DFT results

r²SCAN+rVV10 run on AlGeTe3 in R-3 finished: hole effective mass in the heaviest direction = 1.53 mₑ, splitting between the top two valence bands at the VBM = 0.41 eV, smallest separation ΔE_min to the next band for near-edge hole states = 0.00 eV, magnitude of the exchange splitting of the valence band edge = 0.00 eV